Calculations on Cu3ScSe3 [R-3, no. 148] with HSE06 with independent particles yield an electronic contribution to the relative permittivity from HSE06 bands at the independent-particle level of 9.10 and an absorption coefficient α at λ = 193 nm from the HSE06 band structure of 86.93 per μm.
With r²SCAN+rVV10 shifted to the HSE06 gap, we obtain for Br6CeI2 [C2/c, no. 15] a long-wavelength refractive index of 2.23, a high-frequency dielectric constant ε∞ of 4.96, an index of refraction at 589 nm of 2.24, an optical anisotropy Δn in the long-wavelength limit of 0.339, a 589 nm birefringence of 0.475 and a direct absorption edge (α = 1 μm⁻¹) of 1.18 eV.
Calculations on Tl2Ac2Ti3O10 [I4/mmm] with r²SCAN+rVV10 yield a mean net atomic charge of Tl from Bader analysis of 0.75 e, a mean net atomic charge of Ac from Bader analysis of 2.29 e, a mean net atomic charge of Ti from Bader analysis of 2.30 e and a mean net atomic charge of O from Bader analysis of -1.30 e.
With r2SCAN, we obtain for CoHf2Ni3Si4 [Cm, no. 8] (under +2.25% shear between [001] and [010]) an average nearest-neighbour interatomic distance of 2.352 Å, a smallest first-neighbour distance of nickel of 2.225 Å and a maximum first-shell Ni–neighbour separation r_max of 2.256 Å.
Calculations on F2Hg3O2 [P2_1/c, no. 14] with r2SCAN yield an electric field gradient Vzz at O of -6.61 ×10²¹ V/m², an electric field gradient asymmetry η at the oxygen nucleus of 0.52, a size of the O NMR quadrupolar coupling CQ of 4.09 MHz, a highest ν_NQR(O) of 1.17 MHz, an electric field gradient Vzz at F of 5.26 ×10²¹ V/m² and an electric field gradient asymmetry η at the fluorine nucleus of 0.20.
Calculations on SmScO3 [Pnma] with r2SCAN yield a shear modulus of elasticity of 89 GPa and a Young's modulus of 230 GPa.
With PET-OMAD-S (machine-learned potential), we obtain for Ga4N2AsSb [Pmm2] a min. optical phonon freq. at Γ (imag. as negative) of -42.52 cm-1.
With r²SCAN+rVV10, we obtain for F-43m CuI(110) on I-42d SiO2(110) a work of interfacial separation of 0.64 J m-2, a shortest interatomic distance across the interface of 1.89 Å and an interface dipole (ID) of -1.78 eV.
Calculations on AgPt2Sr2 [C2/c, no. 15] with r2SCAN yield a calculated band-gap energy of 0.00 eV.
Calculations on CB electrons in Cd3Mg2Se5 [I-4m2, no. 119] with HSE06+SOC yield a maximum PF/τ at 300 K of 1.6 ×10¹⁰ W/(m K² s), a maximum PF/τ at 600 K of 4.4 ×10¹⁰ W/(m K² s) and a maximum PF/τ at 900 K of 7.8 ×10¹⁰ W/(m K² s).
With r2SCAN, we obtain for Be2SeTe [I-42d, no. 122] (biaxially strained by +1.5% in the (100) plane) a min. optical phonon freq. at Γ (imag. as negative) of 116.0 cm-1, an average electronic part of the relative permittivity of 6.296 and an orientationally averaged refractive index in the long-wavelength limit of 2.509.
With r2SCAN, we obtain for NiRhRu [I4mm, no. 107] an in-plane ρ0 × λ (⊥ c) of 4.587 10⁻¹⁶ Ω m² and a ρ0λ along c of 6.377 10⁻¹⁶ Ω m².
Calculations on Al2NiSi [Pnma, no. 62] with r2SCAN yield an Im ε_inter at ħω = 3 eV of 21 and an Im ε_inter at ħω = 5 eV of 11.
With r2SCAN, we obtain for As2CaF2Fe2Sr [P4mm, no. 99] (remark: without LO-TO splitting) an ω_max(Γ) of 318 cm-1.
Calculations on Cu6GeIn [Pmm2, no. 25] with r2SCAN yield a total magnetic moment per atom of 0.00 μB per atom.
With PBEsol, we obtain for AgCoRh [Pmm2, no. 25] a ρ_calc of 10.85 g/cm3, an average nearest-neighbour interatomic distance of 2.573 Å, a unit-cell parameter a of 2.697 Å, a b lattice parameter of 3.553 Å, a c-axis lattice parameter of 8.616 Å and an average distance from Ag to its 12 nearest neighbors of 2.800 Å.
With r2SCAN, we obtain for Mg4RhSn2 [Cmmm] an electric field gradient Vzz at Rh of 1.32 ×10²¹ V/m², an electric field gradient asymmetry η at the rhodium nucleus of 0.11, an electric field gradient Vzz at Sn of 2.88 ×10²¹ V/m² and an electric field gradient asymmetry η at the tin nucleus of 0.94.
Calculations on InSb [Cmcm] (+4.5% shear strain between [010] and [100]) with r2SCAN yield a DOS near EF (about ±0.4 eV) of 0.389 states/eV per atom and a shear stress of 1.116 GPa.
With r²SCAN+rVV10, we obtain for PrH2(111) (Fm-3m) deposited on CaS(100) (Fm-3m) a shortest interatomic distance across the interface of 2.32 Å and an interface dipole (ID) of 0.679 eV.
Calculations on C2MgY2 [I4/mmm, no. 139] with r2SCAN (remark: the magnetic order is undecided) yield a maximum local moment m_max of 0.03 μB, a magnetic polarization J of 0.06 T and an abs((N_↑ − N_↓)/(N_↑ + N_↓)) at EF of 51 %.
Calculations on AlIn3P3Sb [R3m, no. 160] with HISS yield a calculated Eg^dir of 1.273 eV.
Calculations on Co4Si3Zn [R3, no. 146] (biaxially strained by -2.4% in the (0001) plane) with r2SCAN yield a total magnetic moment per atom of 0.27 μB per atom.
With PBEsol, we obtain for Fe2MnNi2Pd [P4mm, no. 99] a calculated band-gap energy of 0.00 eV.
With r2SCAN, we obtain for CoIrPt6 [I4/mmm, no. 139] a C11 of 382 GPa, a C12 of 231 GPa, a C13 of 212 GPa, a C33 of 365 GPa, a C44 of 108 GPa and a C66 of 142 GPa.